First-principles data

Ni₆O₇ [P-1, No. 2]; r²SCAN; crystallographic density Dx 6.32 g/cm³; E_hull (compound itself excluded from the hull) 49 meV atom⁻¹; cohesive energy 4.78 eV atom⁻¹